Calculated properties

## CaEu4F10 in Immm, #71
r2SCAN meta-GGA results
energy above hull: 9 meV/atom
cohesive energy: 5.42 eV/atom
density: 5.90 g/cm³

## MgGa2TeS6 in C2/c
r2SCAN meta-GGA results
energy above hull: 72 meV/atom
cohesive energy: 3.43 eV/atom
density: 3.69 g/cm³
formation energy with spin-orbit coupling: -0.683 eV/atom

## MgCrP2O7 in C2, #5
r²SCAN+U results
energy above hull: 25 meV/atom
density: 3.43 g/cm³

## CaCd2TeO6 in P2_1/c, #14
r2SCAN meta-GGA results
energy above hull: 3 meV/atom
cohesive energy: 4.10 eV/atom
density: 6.37 g/cm³
formation energy with spin-orbit coupling: -1.739 eV/atom